First-principles data

Task: estimate the DD-r²SCANH with spin-orbit coupling result for CdSiAsP (space group Cc).
Answer: theoretical electronic band gap 1.84 eV